SnSr₃Br₄F₄ in No. 99; HSE06 hybrid DFT; theoretical band gap 3.79 eV
Na6UMo4O18 in P-1; r²SCAN shifted to the HSE06 gap; 589 nm refractive index for polarization 46° off the c-axis 1.87; real part of the refractive index at 589 nm with the electric field 28° off the b axis 1.88; RI at 589 nm (vibration direction 42° from a) 1.89